DFT results

With r2SCAN, we obtain for CaSn₃(P₂O₇)₂ (space group P2₁/c) a volume of the unit cell of 624.4 Å³ and a number of formula units Z of 2.
Calculations on IrSbTe₄ (space group Pc) with r2SCAN+rVV10 yield a volume of the unit cell of 1972 Å³, a number of atoms in the cell of 72 and a volume per atom of 27.39 Å³.
With vdW-DF3-opt2, we obtain for Ti₂O₃F₂ (space group Cmmm) a volume of the unit cell (Z = 2) of 179.2 Å³.
With PET-OMat-S (machine-learned potential), we obtain for InAuAlAs₃ (space group Cm) a volume of the unit cell (Z = 2) of 311.9 Å³.
Calculations on RbAsF₆ (space group R3̄) with PBE yield a volume of the unit cell (hexagonal axes) of 585.4 Å³ and a number of atoms in the cell of 24.
Calculations on MgVO₂(OH)₂ (space group P2₁2₁2) with r2SCAN+D3 yield a volume of the unit cell of 128.3 Å³ and a number of atoms in the cell of 16.
Calculations on YRhCuSi₂ (space group I4̄m2) with LDA yield a volume of the unit cell of 153.9 Å³ and a number of atoms in the cell of 10.
Calculations on Zn₂SiO₄ (space group Fd3̄m) with r2SCAN yield a volume of the unit cell of 539.8 Å³ and a number of formula units Z of 8.
Calculations on In₄Pd₆SnPb (space group C2/m) with PBEsol yield a volume of the unit cell (Z = 2) of 426.7 Å³.
With PBEsol, we obtain for MoSn2 (space group Fddd) a volume of the unit cell of 978.8 Å³, a number of formula units Z of 16 and a volume per atom of 20.39 Å³.
Calculations on B₂NP (space group P3̄m1) with LDA yield a volume of the unit cell of 30.06 Å³ and a number of formula units Z of 1.
With r2SCAN, we obtain for NbVMo2Pt8 (space group Fmmm) a volume of the unit cell of 727.3 Å³ and a number of formula units Z of 4.
With r2SCAN, we obtain for NiReO₄ (space group C2/m) a volume of the unit cell (Z = 4) of 246.7 Å³ and a volume per atom of 10.28 Å³.
Calculations on La2SrSnO6 (space group R-3) with LDA yield a volume of the unit cell (hexagonal axes, Z = 3) of 450.7 Å³ and a volume per atom of 15.02 Å³.
With r2SCAN, we obtain for ZnIn₂PbO₆ (space group P6̄m2) a volume of the unit cell of 131.7 Å³ and a number of formula units Z of 1.
With BEEF-vdW, we obtain for MgCdHg₂Se₄ (space group P4mm) a volume of the unit cell of 195.6 Å³ and a number of formula units Z of 1.